Compound, Symmetry, Functional, Remark, Result
Ho6PoO12, R-3, r2SCAN, 4f moments left out, net magnetization 0.00 Bohr magnetons per atom
GdC6N9, Cmcm, r2SCAN, -, energy above the convex hull 288 meV/atom; atomisation energy per atom 5.83 eV atom⁻¹; density 2.59 g/cm^3